At the PET-OMat-S (machine-learned potential) level, CrNi3 (space group P4/mmm) shows a unit cell volume (4 atoms) of 43.39 Å³ and a volume per atom of 10.85 Å³.
According to MACE-MPA-0 (machine-learned potential), MgZnY4O8 (space group F-43m) has a unit cell volume of 821.6 Å³ and a number of formula units Z of 4.
According to SevenNet-l3i5 (machine-learned potential), SrMnF6 (space group R-3m) has a unit cell volume (hexagonal axes) of 317.9 Å³ and a number of formula units Z of 3.
At the r²SCAN level, Pt3Ga2Sb (space group Cmcm) shows a unit cell volume of 434.6 Å³ and a number of atoms in the cell of 24.
According to r2SCAN+rVV10, KAlTaN3 (space group Cc) has a unit cell volume of 346.6 Å³ and a number of formula units Z of 4.
According to MS2, La2ScFeO6 (space group P-6m2) has a unit cell volume (10 atoms) of 179.9 Å³.
According to PBEsol, CoFe (space group Cmmm) has a unit cell volume of 43.51 Å³ and a number of formula units Z of 2.
According to PBEsol, Na3Mn2SbO6 (space group C2/m) has a unit cell volume of 279.3 Å³ and a number of formula units Z of 2.
According to r²SCAN, Li2ScAlO4 (space group P2/m) has a unit cell volume (Z = 1) of 72.72 Å³ and a volume per atom of 9.090 Å³.
At the HSE06 level, La3ScSe4O4 (space group C2) shows a unit cell volume of 469.0 Å³, a number of formula units Z of 2 and a volume per atom of 19.54 Å³.
At the PET-OMAD-S (machine-learned potential) level, In4N3P (space group P-43m) shows a unit cell volume (Z = 1) of 141.6 Å³.
According to PBEsol, TaVO5 (space group P21/m) has a unit cell volume (Z = 2) of 179.6 Å³.
According to Stillinger-Weber (force field), Zn2SSe (space group P-4m2) has a unit cell volume of 85.91 Å³ and a number of atoms in the cell of 4.
According to MS2, VTa3 (space group P4/mmm) has a unit cell volume (Z = 1) of 66.53 Å³ and a volume per atom of 16.63 Å³.
According to r²SCAN, Hf3Sc3Ru4Ga2 (space group I4/mmm) has a unit cell volume (24 atoms) of 412.3 Å³ and a volume per atom of 17.18 Å³.
At the r²SCAN level, covellite CuS shows a unit cell volume of 202.1 Å³ and a number of formula units Z of 6.
At the optB88-vdW level, HfSi2 (space group P6222) shows a unit cell volume (Z = 3) of 148.0 Å³.
At the r²SCAN level, Sc2TiO5 (space group Cmc21) shows a unit cell volume of 398.7 Å³ and a number of atoms in the cell of 32.
At the r2SCAN+U level, ZnAl2VO6 (space group C2/c) shows a unit cell volume (40 atoms) of 434.0 Å³.
At the mBEEF level, B2 LuZn shows a unit cell volume of 42.18 Å³ and a number of formula units Z of 1.
According to MEAM (force field), Fe2Al (space group I4/mmm) has a unit cell volume of 72.07 Å³ and a number of atoms in the cell of 6.
At the r2SCAN+D4 level, C2H8ClN5O (space group P-1) shows a unit cell volume (34 atoms) of 320.2 Å³.
According to optB88-vdW, Li4SO (space group P4/mmm) has a unit cell volume (6 atoms) of 72.30 Å³.
At the Tersoff (force field) level, SiGe3 (space group P3m1) shows a unit cell volume of 263.2 Å³, a number of formula units Z of 3 and a volume per atom of 21.94 Å³.